Simulation summary

amorphous SnO2, Sn vacancy, mean over sites by r2SCAN (remark: the same calculation in HSE06 failed its lab check; a learned potential made the glass) => (2−/3−) defect level above the top of the valence band 1.76 eV, (3−/4−) defect level above the top of the valence band 1.28 eV, (2−/4−) defect level above the top of the valence band 1.52 eV
monoclinic Ni₂Pd₄Pt₃ in No. 12 by r2SCAN => average QTAIM charge of Ni 0.49 e, average QTAIM charge of Pd -0.01 e, average QTAIM charge of Pt -0.32 e
Li3Ni3O3F5 in Cm by r2SCAN+U => Ni–O nearest-neighbor distance 1.85 Å, Li–F nearest-neighbor distance 1.86 Å
hexagonal Zr₂FeCo₃ in No. 194 by r2SCAN => elastic tensor component C11 235 GPa, elastic tensor component C12 108 GPa, elastic tensor component C13 104 GPa, elastic tensor component C33 265 GPa, elastic tensor component C44 43.4 GPa
monoclinic CaH₄O₂Br₂ in No. 12 by HSE06 => calculated lowest direct bandgap 6.251 eV
Y6WTe2 in P-62m by r2SCAN+rVV10 => shear modulus μ 34.3 GPa, modulus of elasticity in tension 86.4 GPa, Poisson's ratio (μ) 0.26, mass density 6.48 g/cm³, K 58.9 GPa, Ranganathan–Ostoja-Starzewski anisotropy index 0.51
Zr4Si2CN in P-3m1 by HSE06 => bulk elastic modulus 173 GPa
ZrIrCuIn in F-43m by r2SCAN => bulk elastic modulus 167 GPa
monoclinic CsRuH₂Cl₈ in No. 12 by r2SCAN+rVV10 => average volume of cesium atoms by Bader partitioning 37.5 Å³, average volume of ruthenium atoms by Bader partitioning 11.8 Å³, average volume of hydrogen atoms by Bader partitioning 3.4 Å³, average volume of chlorine atoms by Bader partitioning 30.3 Å³
hexagonal Ba₂AgAuP₂ (101̄2) in No. 187, AuP-terminated, with 2 Ba beneath by r2SCAN+rVV10 => workfunction 2.98 eV
triclinic AgZrF₆ in No. 2 by r2SCAN => elastic tensor component C45 -1.8 GPa, elastic tensor component C46 5.2 GPa, elastic tensor component C56 11.7 GPa
tetragonal La₄ZnGa₃ in No. 139 by r2SCAN => bulk elastic modulus 54 GPa
tetragonal CuAl₃As₂Se₂ in No. 115 by r2SCAN => isotropic average of the static dielectric tensor 9.6, average polar phonon energy 43 meV, mean phonon frequency 26 meV
orthorhombic Sc₂SeS₂ in No. 71 by strained cells' levels (r2SCAN, without spin-orbit coupling) => deformation potential constant E1 for electrons 3.2 eV
orthorhombic TiIr₂Al₃ in No. 26 by r2SCAN => bare plasma frequency ωpl 2.84 eV, root-mean-square Fermi velocity 4.92 ×10⁵ m/s, ρλ 31.5 ×10⁻¹⁶ Ω m², minimum unscreened plasma frequency 1.11 eV, maximum plasma frequency 4.33 eV, ρ × λ (best axis) 14.4 ×10⁻¹⁶ Ω m²
hexagonal BaSn₃O₄ (112̄0) in No. 190, terminated by a half layer of Sn, with Sn, a half layer of O, O, a half layer of Sn and BaO beneath, from the bulk band edges by HSE06 => surface ionization energy 5.42 eV
monoclinic NiAuSb₄ in No. 14 by r2SCAN => EFG tensor eigenvalue Vzz for Ni -2.25 ×10²¹ V/m², ηQ(Ni) 0.28, magnitude of the Ni quadrupole coupling constant 8.82 MHz, highest Ni NQR frequency 4.47 MHz
tetragonal MgTa₄Ru₅ in No. 123 by r2SCAN => Im ε_inter at ħω = 3 eV 27, Im ε_inter at ħω = 5 eV 13
Hf4VIr3 in I4/mmm by r2SCAN => shear modulus μ 65.6 GPa, modulus of elasticity in tension 177 GPa, Poisson's ratio (μ) 0.35, mass density 16.1 g/cm³, K 190 GPa, Ranganathan–Ostoja-Starzewski anisotropy index 0.36
monoclinic ordered Sn₀.₅Si₀.₅PO₄ in No. 12 by r2SCAN (remark: has imaginary modes) => maximum imaginary frequency in the phonon spectrum (given as negative) -87 cm^-1, maximum phonon frequency 1247 cm^-1, highest longitudinal-optic mode frequency at the Brillouin zone centre 1247 cm^-1
triclinic C₉H₉Cl₂NO in No. 2 by r2SCAN+rVV10 => me* at 5° from [111̄] 2.6 m₀, me* at 12° from [011] 5.1 m₀, electron effective mass me* at 22° from a 7.5 m₀
Ca4Nb2O9 in P-1 by r2SCAN => average QTAIM charge of Ca 1.59 e, average QTAIM charge of Nb 2.82 e, average QTAIM charge of O -1.34 e
orthorhombic LaOSe in No. 64 by r2SCAN => gravimetric heat capacity at constant volume (298 K) 0.290 J/(g K)
Ta2As in Pnnm by r2SCAN+rVV10 => heat of formation -0.50 eV per atom
tetragonal Ti₂MoNi (110) in No. 123, 6.6 Å film by r2SCAN => surface energy 2.30 J m-2
rhombohedral Ag₄CuCl₅ in No. 160, +0.8% biaxial strain in the (0001) plane by r2SCAN => cell volume per atom 24.6 Å3/atom
monoclinic AgAu₃InGa in No. 11 by r2SCAN => Fermi-level density of states g(EF) in the presence of SOC 0.26 per eV per atom
1L-MoTe₂/1L-WS₂ by r2SCAN+rVV10 with HSE06 band edges (remark: this method failed a lab check: barrier for holes) => valence band lineup (WS₂ measured from MoTe₂) -0.747 eV
monoclinic Rb₂MgThSe₄ in No. 10 by HSE06 => calculated minimum direct energy gap 2.63 eV, calculated band gap in the presence of spin-orbit coupling 2.56 eV, calculated minimum direct band gap with spin-orbit coupling 2.56 eV
monoclinic Dy₂OS₂ in No. 14, O-on-S antisite defect (O_S), site 4e at 0.18 0.63 0.58 by r2SCAN with HSE06 band edges => 300 K emission peak width (FWHM) for capture of a CBM electron by the +1 charge state 0.46 eV
La2RhPt9 in Cmmm by r2SCAN => calculated bandgap 0.00 eV
tetragonal vanadium pentoxide (V₂O₅) in No. 87 by r2SCAN+D4 => heat of formation -2.46 eV per atom [observed: V2O5 (orthorhombic, Pmmn): formation enthalpy = -1551 kJ/mol, or -2.296 eV/atom (298 K)]